Task: estimate the r²SCAN result for intermetallic Rh2NbIn in P4/mmm.
Answer: Rh–Nb nearest-neighbor distance 2.76 Å and Rh–In nearest-neighbor distance 2.81 Å

Task: estimate the r2SCAN+rVV10 result for C4H18B2P2 in P2_1/c.
Answer: C–H nearest-neighbor distance 1.09 Å, H–B nearest-neighbor distance 1.21 Å and C–P nearest-neighbor distance 1.80 Å

Task: estimate the r2SCAN+rVV10 result for Rb3SmTb2Te6 (rubidium samarium terbium telluride) in C2/m.
Answer: Tb–Te nearest-neighbor distance 3.11 Å, Sm–Te nearest-neighbor distance 3.14 Å and Rb–Te nearest-neighbor distance 3.59 Å

Q: What does r²SCAN give for WCrSi2 (tungsten chromium silicide) in P4mm?
A: The Cr–Si nearest-neighbor distance is 2.46 Å and the W–Si nearest-neighbor distance is 2.55 Å.

Q: What does r²SCAN give for intermetallic SrNi3In2 in P6/mmm?
A: The Ni–In nearest-neighbor distance is 2.60 Å and the Sr–In nearest-neighbor distance is 3.24 Å.

Task: estimate the r²SCAN result for intermetallic CaGaAl in P-6m2.
Answer: Ga–Al nearest-neighbor distance 2.54 Å and Ca–Ga nearest-neighbor distance 3.26 Å

Q: What does r²SCAN give for La2AgSi3 (lanthanum silver silicide) in Imm2?
A: The nearest-neighbour Si–Si distance is 2.36 Å, the Ag–Si nearest-neighbor distance is 2.49 Å and the La–Si nearest-neighbor distance is 3.19 Å.

Q: What does r2SCAN+U give for Tl3VF6 (thallium vanadium fluoride) in R-3m?
A: The V–F nearest-neighbor distance is 1.95 Å and the Tl–F nearest-neighbor distance is 2.73 Å.

Q: What does r2SCAN+rVV10 give for K2SrSnTe4 in I-42m?
A: The Sn–Te nearest-neighbor distance is 2.78 Å, the Sr–Te nearest-neighbor distance is 3.27 Å and the K–Te nearest-neighbor distance is 3.48 Å.

Q: What does r²SCAN give for Nb5V2Mo4 in C2/m?
A: The V–Mo nearest-neighbor distance is 2.63 Å and the Nb–Mo nearest-neighbor distance is 2.69 Å.

Task: estimate the r²SCAN result for half-Heusler InLiGe.
Answer: In–Ge nearest-neighbor distance 2.74 Å and Li–Ge nearest-neighbor distance 2.74 Å

Task: estimate the r2SCAN+rVV10 result for MoWTeSeS2 in P3m1.
Answer: Mo–S nearest-neighbor distance 2.43 Å, W–S nearest-neighbor distance 2.43 Å, Mo–Se nearest-neighbor distance 2.52 Å and W–Te nearest-neighbor distance 2.69 Å